Computed values

ordered Sr0.5Ca1.5Ga (Pmc21, #26)
functional: r²SCAN
imaginary part of the interband dielectric function at 0.5 eV: 49
imaginary part of the interband dielectric function at 0.75 eV: 24
imaginary part of the interband dielectric function at 1 eV: 17
imaginary part of the interband dielectric function at 1.25 eV: 18
imaginary part of the interband dielectric function at 1.5 eV: 23
imaginary part of the interband dielectric function at 2 eV: 17